First-principles data

monoclinic rubidium copper molybdenum chloride (RbCuMoCl6) (C2) by r2SCAN+U+rVV10 -> formation energy -1.31 eV/atom
Zn2Sc2S5 (C2/m) by r2SCAN+rVV10 -> formation energy -1.60 eV/atom
hexagonal Ag-Zn-Al compound Ag3Zn3Al (P6_3/m) by r2SCAN meta-GGA -> formation energy -0.04 eV/atom
orthorhombic Er-Bi compound Er5Bi3 (Pnma) by r2SCAN+rVV10 -> formation energy -0.83 eV/atom
Au4In3 (I4/mmm) by r2SCAN meta-GGA -> formation energy -0.18 eV/atom
orthorhombic thallium neptunium tantalum oxide (TlNpTaO6) (Imma) by r2SCAN meta-GGA -> formation energy -2.68 eV/atom
cadmium thiogallate (CdGa2S4) by HSE06 hybrid DFT -> formation energy -0.81 eV/atom
rhombohedral Mg2STe (R3m) by HSE06 hybrid DFT -> formation energy -1.24 eV/atom
tetragonal Co-Al compound Co2Al3 (I4/mmm) by r2SCAN meta-GGA -> formation energy -0.49 eV/atom
MgFe2AsO4 (C2/c) by r2SCAN+U -> formation energy -1.44 eV/atom
trigonal potassium bismuth manganese chloride (KBiMnCl6) (P-31c) by r2SCAN+U+rVV10 -> formation energy -1.57 eV/atom
Ta3AsSe2 (P-62m) by GGA-PBEsol -> formation energy -0.49 eV/atom